First-principles data

crystal  space group  theory  result
Cd2ZrO4  No. 74  vdW-DF  cell volume (Z = 4) 424.9 Å³
NaCr7O12  Im-3  PBE+U  cell volume (40 atoms) 411.6 Å³